Calculations on BaZr(BO3)2 (space group R-3m) with DFT-r2SCAN yield a volume of the unit cell (hexagonal axes) of 393.3 Å³ and a number of atoms in the cell of 30. Calculations on the indium telluride InTe (space group R3m) with PBE+D3(BJ) yield a volume of the unit cell (hexagonal axes) of 422.1 Å³ and a number of formula units Z of 6. Calculations on the silver gold rhenium oxide AgAuRe2O8 (space group I-4) with DFT-r2SCAN yield a volume of the unit cell (24 atoms) of 335.5 Å³ and a volume per atom of 13.98 Å³. With DFT-HSE06, we obtain for the iron gallium nitride Fe3GaN (space group Cmcm) (remark: doubtful) a volume of the unit cell (Z = 4) of 245.5 Å³.